According to r²SCAN, a neutral rhodium antisite on the iridium site (site 1 of 2) in MoIr₆Rh (P-6m2) (24-atom cell) has a mean density of states in a window of roughly ±0.4 eV centred on EF of 0.970 states/eV per atom.
At the HISS level, niobium ditelluride (P-6m2) (-2% uniaxial strain along [1-100]) shows a mean density of states in a window of roughly ±0.4 eV centred on EF of 0.638 states/eV per atom.
At the GGA-PBEsol level, InNi₄ (Immm) (spins alternating (010) planes) shows a mean density of states in a window of roughly ±0.4 eV centred on EF of 1.535 states/eV per atom, a highest spin magnetic moment among all atomic sites of 0.000 μ_B and a ΔE relative to the ferromagnetic (FM) start of 7.18 meV per Ni atom.
At the GGA-PBEsol level, La₄IrO₇ (C2/m) (-3% uniaxial strain along [010]) shows a mean density of states in a window of roughly ±0.4 eV centred on EF of 0.132 states/eV per atom, an energy relative to the unstrained structure of 11.58 meV atom⁻¹ and a σ (uniaxial, tension positive) of -8.195 GPa.
At the GGA-PBEsol level, a neutral niobium antisite on the tungsten site (next to 6 Ge and 4 Si) in ordered NbWGe₁.₅Si₂.₅ (Pmm2) (24-atom cell) shows a mean density of states in a window of roughly ±0.4 eV centred on EF of 0.272 states/eV per atom.
At the WC level, Pt5Sn (Cmmm) shows a mean density of states in a window of roughly ±0.4 eV centred on EF of 0.809 states/eV per atom.
At the r2SCAN+rVV10 level, a neutral tin antisite on the magnesium site in Mg₂RuSn (P6₃/mmc) (32-atom cell) (remark: doubtful: the average over energy may be far from the value at the Fermi level itself, and can even change the other way) shows a mean density of states in a window of roughly ±0.4 eV centred on EF of 0.539 states/eV per atom.
At the HSE level, NbVC₂ (Pmmn) (2 + 2 superlattice) shows a mean density of states in a window of roughly ±0.4 eV centred on EF of 0.354 states/eV per atom.
At the HSE level, ordered Sr₂In₀.₅Ga₂.₅Si (Imm2) shows a mean density of states in a window of roughly ±0.4 eV centred on EF of 0.297 states/eV per atom.
At the SCAN level, ordered YAl₁.₅Ga₀.₅N₃ (P4mm) (at 5 GPa) shows a mean density of states in a window of roughly ±0.4 eV centred on EF of 0.050 states/eV per atom.
At the HISS level, Ni4AgPdSn8 (C2/m) shows a mean density of states in a window of roughly ±0.4 eV centred on EF of 0.252 states/eV per atom and a mixing enthalpy with respect to R-3m Ni₂AgSn₄ and R-3m Ni₂PdSn₄ of -0.097 meV atom⁻¹.
According to GGA-PBEsol, Ba₂Y₂LiAg₃ (I4mm) has a mean density of states in a window of roughly ±0.4 eV centred on EF of 0.866 states/eV per atom, a Hill shear modulus of 16.93 GPa, a Young's modulus (Voigt–Reuss–Hill average) of 43.95 GPa, a maximum phonon frequency at Γ (simulation cell) of 296.6 cm^-1, a mixing enthalpy with respect to P4/mmm BaYAg₂ and P4/mmm BaYLi₂ of -14.27 meV atom⁻¹ and a νH of 0.298.
At the DFT-LDA level, Zn₆Te₅O (I222) shows a mean density of states in a window of roughly ±0.4 eV centred on EF of 0.131 states/eV per atom.
According to r²SCAN, KTiF2Cl2 (P4/mmm) (remark: doubtful: the cells may be in different spin or electronic states, so their differences needn't come from the stated change) has a mean density of states in a window of roughly ±0.4 eV centred on EF of 0.361 states/eV per atom.
According to vdW-DF3-opt1, Ag substituting for Zn in Y6RhZn (C2/m) (1 in 4) has a mean density of states in a window of roughly ±0.4 eV centred on EF of 1.308 states/eV per atom.
At the r²SCAN level, Ti2Co3Ir3 (R-3m) (2 + 2 superlattice) shows a mean density of states in a window of roughly ±0.4 eV centred on EF of 0.659 states/eV per atom, a spin polarization near the Fermi level of -43.69 % and a highest spin magnetic moment among all atomic sites of 1.751 μ_B.
According to r2SCAN+SOC, LaAuGa₂Al₄ (P4/mmm) has a mean density of states in a window of roughly ±0.4 eV centred on EF of 0.225 states/eV per atom.
At the OFR2 level, a neutral Pt-on-Mg antisite (next to 7 Pt and 1 Rh) in Mg3RhPt2 (P-3m1) (48-atom cell) shows a mean density of states in a window of roughly ±0.4 eV centred on EF of 0.301 states/eV per atom.
According to DFT-LDA, Hf₁₁Mo (Immm) has a mean density of states in a window of roughly ±0.4 eV centred on EF of 1.213 states/eV per atom.
At the r²SCAN level, AgSO4 (P-1) (+1.5% biaxial strain in the (010) plane) shows a mean density of states in a window of roughly ±0.4 eV centred on EF of 0.314 states/eV per atom, an energy relative to the unstrained structure of 0.693 meV atom⁻¹ and an average in-plane stress (tensile positive) of 0.529 GPa.
According to GGA-PBEsol, a lutetium substitutional on yttrium in MgYAu₄Zn₂ (R-3m) (1 in 4) has a mean density of states in a window of roughly ±0.4 eV centred on EF of 0.360 states/eV per atom.
According to HSEsol, Cr substituting for Mo (site 1 of 2) in delta-MoN (P63mc) (1 in 16) has a mean density of states in a window of roughly ±0.4 eV centred on EF of 0.267 states/eV per atom.
At the r2SCAN+rVV10 level, Ti₂Co₃NiGe₄ (C222) shows a mean density of states in a window of roughly ±0.4 eV centred on EF of 0.730 states/eV per atom.
At the DFT-LDA level, 4Ha-tantalum diselenide shows a mean density of states in a window of roughly ±0.4 eV centred on EF of 0.690 states/eV per atom.
According to r²SCAN, Cr₂BiTe₆ (P-31m) (no spin) has a mean density of states in a window of roughly ±0.4 eV centred on EF of 1.115 states/eV per atom.
At the r²SCAN level, a platinum substitutional on iridium in D019 WIr₃ (1 in 18) shows a mean density of states in a window of roughly ±0.4 eV centred on EF of 0.572 states/eV per atom.
At the HSE level, a neutral Se vacancy (next to 2 Sn and 1 Ti) in TiSn2PtSe8 (P2/m) (24-atom cell) shows a mean density of states in a window of roughly ±0.4 eV centred on EF of 0.115 states/eV per atom.
According to DFT-LDA, a neutral vacancy on the germanium sublattice (site 2 of 3) in ScGe₃ (Cmcm) (32-atom cell) has a mean density of states in a window of roughly ±0.4 eV centred on EF of 0.398 states/eV per atom.
At the rVV10 level, a boron substitutional on carbon in ZnC (P-3m1) (1 in 18) shows a mean density of states in a window of roughly ±0.4 eV centred on EF of 0.150 states/eV per atom.
At the GGA-PBEsol level, Sc2FeCo3 (R-3m) shows a mean density of states in a window of roughly ±0.4 eV centred on EF of 1.069 states/eV per atom, a spin polarization near the Fermi level of -24.51 % and a highest spin magnetic moment among all atomic sites of 1.899 μ_B.
According to r²SCAN, Ru₂Cu₇Al₃ (I-4m2) has a mean density of states in a window of roughly ±0.4 eV centred on EF of 0.375 states/eV per atom, a spin polarization near the Fermi level of -11.68 % and a highest spin magnetic moment among all atomic sites of 0.626 μ_B.
According to optB86b-vdW, LaScPd₆ (P4/mmm) has a mean density of states in a window of roughly ±0.4 eV centred on EF of 0.524 states/eV per atom.